* MgGa2I8 [C2/m, #12]: r2SCAN+rVV10 unit cell volume (Z = 2) 862.0 Å³, volume per atom 39.18 Å³
* AuAg3 [R-3m]: DFT (PBE) unit cell volume (hexagonal axes, Z = 3) 214.0 Å³
* La8RuRh2Ir [P2/m, #10]: DFT (r2SCAN) unit cell volume 394.7 Å³, number of formula units Z 1
* Nb5Cu3 [P4/mmm, #123]: PET-OMAD-S (machine-learned potential) unit cell volume (Z = 1) 122.5 Å³
* YP [Fm-3m, #225]: DFT (LDA) unit cell volume 170.9 Å³, number of formula units Z 4
* TiMo2Pt [P42/mmc]: EAM (force field) unit cell volume (8 atoms) 130.9 Å³
* Al10As5P3Sb2 [Pm, #6]: PET-OMat-S (machine-learned potential) unit cell volume (20 atoms) 379.9 Å³
* Mg2La2Au2Si3Ge [C2, #5]: DFT (PBEsol) unit cell volume 394.5 Å³, number of formula units Z 2
* TlGaF6 [R-3, #148]: DFT (LDA) unit cell volume (hexagonal axes, 24 atoms) 298.2 Å³
* rock-salt SnSe [Fm-3m, #225]: DFT (r2SCAN) unit cell volume (8 atoms) 217.3 Å³
* Ba2IrCuCd4 [Amm2, #38]: DFT (r2SCAN) unit cell volume (Z = 2) 414.3 Å³
* Eu2HgBi [Fm-3m, #225]: PET-OMat-S (machine-learned potential) unit cell volume (16 atoms) 508.5 Å³